Crystal; Space group; Theory; Result
L12 WCo3; -; r2SCAN; "cell volume V (4 atoms) 45.10 Å³; volume per atom 11.27 Å³"
Zn3SSe2; I-4m2; PBEsol; cell volume V (12 atoms) 255.7 Å³
Cs2BaF4; I-42d, tetragonal; r2SCAN; "cell volume V (28 atoms) 609.3 Å³; volume per atom 21.76 Å³"
Mg3B2O2; R-3m, rhombohedral; r2SCAN; "cell volume V (hexagonal axes, Z = 3) 199.3 Å³; volume per atom 9.490 Å³"
LaScTa2O8; I-4, tetragonal; MACE-MPA-0 (machine-learned potential); "cell volume V 308.8 Å³; number of atoms in the cell 24"
K3PtO4; C2/m, monoclinic; r2SCAN; "cell volume V 311.8 Å³; number of formula units Z 2"
RbNaTe; P63/mmc, hexagonal; r2SCAN+rVV10; "cell volume V 217.1 Å³; number of formula units Z 2"
Zn6TiO8; Fm-3m, cubic; TM; "cell volume V 630.1 Å³; number of formula units Z 4"
SrMgRhGe2; I-4m2, tetragonal; r2SCAN; cell volume V (Z = 2) 203.1 Å³
L10 AuCu; P4/mmm; PBEsol; "cell volume V (Z = 1) 28.43 Å³; volume per atom 14.21 Å³"
hexagonal perovskite barium vanadium sulfide; -; r2SCAN; "cell volume V 224.3 Å³; number of formula units Z 2"
Li2CdSn; Fm-3m; r2SCAN; cell volume V (16 atoms) 298.6 Å³